BaTiS4 (space group C2/c) (-2% biaxial strain parallel to (100)) was studied in MACE-MPA-0 (machine-learned potential), where its strain energy per atom equals 4.323 meV atom⁻¹ and its average in-plane normal stress (+ tensile, − compressive) equals -1.289 GPa.

MnFe4Al3 (space group P4/mmm) (uniaxial strain ε = +1% along [001]) was studied in DFT (PBEsol) (remark: doubtful), where its strain energy per atom equals 0.755 meV atom⁻¹.